[r²SCAN] LaNiGa (space group P2₁/c), (100) slab, La termination above Ga: displacement of surface lanthanum atoms away from the middle of the slab = -0.07 Å
[r²SCAN] Bi2MgS4 (space group C2/m), (31-2) surface, ending in S over Bi: displacement of surface sulfur atoms away from the middle of the slab = 0.05 Å
[r2SCAN+rVV10] BaSrAg₂P₂ (space group P-3m1), (0001) slab, a half-occupied layer of Sr termination above AgP (remark: The ionisation energy lies outside the usual range, so it may be wrong): displacement of surface strontium atoms away from the middle of the slab = -0.37 Å
[r2SCAN+rVV10] TlSe-type In₀.₅Ga₀.₅Se, (101) slab, Se termination above InGa: displacement of surface selenium atoms away from the middle of the slab = 0.22 Å
[r2SCAN+rVV10] ordered InSb₀.₅P₀.₅ (space group I-42d), (001) slab, a half-occupied layer of In termination above SbP: displacement of surface indium atoms away from the middle of the slab = -1.24 Å
[r²SCAN] Y₂PdGa (space group P2₁/m), (001) slab, Y termination above Pd: displacement of surface yttrium atoms away from the middle of the slab = -0.23 Å
[r²SCAN] CsCl-type FeSi, (111) slab, a half-occupied layer of Fe termination above Si: displacement of surface iron atoms away from the middle of the slab = -0.22 Å
[r2SCAN+rVV10] KAl₂(PO₄)₂(OH)·4H₂O (space group Pba2), (100) slab, H termination above O: displacement of surface hydrogen atoms away from the middle of the slab = 0.23 Å
[r²SCAN] YAgSi (space group P-62m), (10-10) slab, a half-occupied layer of YAgSi termination above Ag: displacement of surface yttrium atoms away from the middle of the slab = -0.12 Å, displacement of surface silver atoms away from the middle of the slab = -0.30 Å, displacement of surface silicon atoms away from the middle of the slab = 0.00 Å
[r²SCAN] Y₄Si₂O₇S₃ (space group I4₁/amd), (101) slab, a half-occupied layer of S termination above Si: displacement of surface sulfur atoms away from the middle of the slab = -0.12 Å
[r2SCAN+rVV10] AgAl5Se8 (space group P-42m), (100) surface, ending in half a plane of AgAl2 over 2 Se: displacement of surface silver atoms away from the middle of the slab = -1.57 Å
[r2SCAN+U] trirutile NiSb₂O₆, (100) slab, 3 O termination above NiSb₂: displacement of surface oxygen atoms away from the middle of the slab = 0.13 Å